GGA-PBEsol predicts that Mn3ZnO4 (P-43m, #215) (remark: not the ground state) has an energy of mixing from ZnO and MnO in the F-43m structure of -18.79 meV/atom, a Poisson's ratio (Hill average) of 0.427, a longitudinal speed of sound in a polycrystal of 5.781 km/s, a transverse speed of sound in a polycrystal of 2.064 km/s and an elastic Debye temperature of 298.7 K.

HSE predicts that Sc2ZrAlN (P4/mmm, #123) (remark: doubtful: it includes the strain energy of another functional's geometry) has a formation energy of -1.10 eV per atom.

r²SCAN+rVV10 gives CsNaSr2Cl6 (R3, #146) an energy above hull of 79 meV/atom, a cohesive energy of 3.96 eV/atom and a density of 2.80 g/cm³.

HSE06 with spin–orbit coupling gives the interface of MgS with MgS0.875Te0.125, (001) orientation, at the in-plane lattice constant of GaAs an electron barrier from the first layer into the second of -0.072 eV, a hole barrier from the first layer into the second of -1.061 eV, a theoretical first layer's gap of 4.534 eV and a theoretical second layer's gap of 3.401 eV.